PBE0 predicts that Vac_{Sc}-Al_{Sc} in cubic O3Sc2 has an E(0/-3) - E_VBM of 2.35 eV.
HSE predicts that H_{i} in ordered Sr0.75Ca0.25O [Cmmm, no. 65] has an E(+1/-1) - E_VBM of 3.45 eV and an E_CBM - E(+1/-1) of 1.36 eV.